First-principles data

Q: What does DFT-r2SCAN give for Bi2Ge2MgPt7 (space group I4/mmm, #139)?
A: The plasma frequency is 4.56 eV, the rms Fermi velocity is 6.18 ×10⁵ m/s, the resistivity times mean free path is 16.3 ×10⁻¹⁶ Ω m², the lowest plasma frequency is 3.08 eV, the highest plasma frequency is 5.14 eV and the resistivity times mean free path along best axis is 13.1 ×10⁻¹⁶ Ω m².

Task: estimate the DFT-r2SCAN result for MgO6PtPu (space group P-31c, #163).
Answer: energy above hull 80 meV/atom, cohesive energy 5.08 eV/atom, density 8.66 g/cm³ and formation energy with spin-orbit coupling -2.048 eV/atom

Q: What does DFT-r2SCAN give for CrFe2Mn (space group P4mm, #99)?
A: The permittivity at 633 nm (ε1) is 1.1 and the permittivity at 633 nm (ε2) is 25.

Task: estimate the DFT-r2SCAN result for Ba3O9Pt2Sr (space group P-3m1, #164).
Answer: states at the Fermi level per eV per atom of its element (Ba 5d) 0.12, states at the Fermi level per eV per atom of its element (Sr 4d) 0.042, states at the Fermi level per eV per atom of its element (Pt 5d) 1.50 and states at the Fermi level per eV per atom of its element (O 2p) 0.48

Task: estimate the r2SCAN+rVV10 with HSE06 band edges result for As on the Te site in barium ditelluride (space group I4/mcm, #140).
Answer: transition level above valence band (0/-1) 0.31 eV and transition level below conduction band (0/-1) 0.81 eV

Q: What does r2SCAN+U+rVV10 give for Na6Mn3Br14 (space group P3)?
A: The mean electron mass is 42.00 m_e.

Q: What does r2SCAN+rVV10 give for Na2PaS4Sr (space group I-4m2, #119)?
A: The net moment is 0.00 μB/atom.

Q: What does DFT-r2SCAN give for SrBiPaO2 (space group I4mm)?
A: The distance to the next valence band is 0.00 eV.

Q: What does DFT-r2SCAN give for B4MoTaW2 (space group Pmm2, #25)?
A: The nearest neighbours (B–B) is 1.84 Å, the nearest neighbours (Mo–B) is 2.33 Å, the nearest neighbours (W–B) is 2.33 Å and the nearest neighbours (Ta–B) is 2.35 Å.

Task: estimate the r2SCAN with HSE06 band edges result for a vacancy on the O sublattice in strontium orthogermanate (space group Pna21, #33) (4a site (0.25, 0.51, 0.36), most favorable growth conditions for the defect) (remark: further charges may be stable).
Answer: formation energy with Fermi level at valence band top (charge +2) -5.26 eV, formation energy with Fermi level at valence band top (charge +1) -1.68 eV and formation energy with Fermi level at valence band top (charge 0) 0.58 eV

Q: What does r2SCAN+rVV10 give for GeHg2Se4 (space group I-4, #82)?
A: The density is 7.09 g/cm³, the energy above competing phases is -15 meV/atom and the cohesive energy is 2.61 eV/atom.
In experiments on it, the density is 7.09 g/cm³ (tetragonal, low-temperature modification, direct experimental density, not X-ray).

Task: estimate the DFT-r2SCAN result for Rh4SiSb3 (space group Pm).
Answer: states at the Fermi level per eV per atom of its element (Rh 4d) 0.42, states at the Fermi level per eV per atom of its element (Si 3p) 0.14, states at the Fermi level per eV per atom of its element (Sb 5s) 0.050 and states at the Fermi level per eV per atom of its element (Sb 5p) 0.19